First-principles data

Ag$_{3}$O (P$\bar{3}$1m, #162) was studied in r2SCAN+rVV10, from the optical spectrum, where its plasma energy of the free electrons equals 1.92 eV.